Simulation summary

* Ir₆LaSi₄ (space group #187): DFT-r2SCAN spin polarisation of the current, negative for the minority spin 0.00 %, lowest plasma frequency of any direction 2.31 eV, highest plasma frequency of any direction 3.18 eV, resistivity times mean free path 30.1 10⁻¹⁶ Ω m², resistivity times mean free path, along the best axis 23.8 10⁻¹⁶ Ω m², resistivity times mean free path, along the worst axis 34.7 10⁻¹⁶ Ω m²